When ordered PtSn0.5Si0.5 (Pmc21, no. 26) is calculated with DFT-PBE, the unit-cell volume is 145.1 Å³, the number of atoms in the cell is 8 and the volume per atom is 18.14 Å³.